Ca1 Se3 Sr2 in No. 164, holes; HSE06 + spin-orbit coupling; highest power factor over relaxation time (300 K) 5.9 ×10¹⁰ W/(m K² s); highest power factor over relaxation time (600 K) 14 ×10¹⁰ W/(m K² s)
MgGa2SiN4 in I-42m, electrons; r²SCAN + spin-orbit coupling; highest power factor over relaxation time (300 K) 2.2 ×10¹⁰ W/(m K² s); highest power factor over relaxation time (600 K) 5.9 ×10¹⁰ W/(m K² s); highest power factor over relaxation time (900 K) 11 ×10¹⁰ W/(m K² s)
Ag1 S2 Se1 Sr1 Y1 in No. 63, negative charge carriers (e⁻); HSE06 + spin-orbit coupling; highest power factor over relaxation time (300 K) 4.6 ×10¹⁰ W/(m K² s); highest power factor over relaxation time (600 K) 13 ×10¹⁰ W/(m K² s); highest power factor over relaxation time (900 K) 25 ×10¹⁰ W/(m K² s)
B5 Cu3 Pt9 in No. 189, negative charge carriers (e⁻); r²SCAN + spin-orbit coupling (remark: The undoped crystal's own electrons and holes change the coefficient by 10 μV/K or more up to 10²¹ per cm³ at 300 K, up to 10²¹ at 600 K and up to 10²¹ at 900 K, and the second set's often at heavier doping and lower temperature too. Those values hang on the overlap, and on giving electrons and holes the same relaxation time. r2SCAN can close a real gap. HSE06 gives these bands no gap); highest power factor over relaxation time (300 K) 3.2 ×10¹⁰ W/(m K² s); highest power factor over relaxation time (600 K) 8.1 ×10¹⁰ W/(m K² s); highest power factor over relaxation time (900 K) 12 ×10¹⁰ W/(m K² s)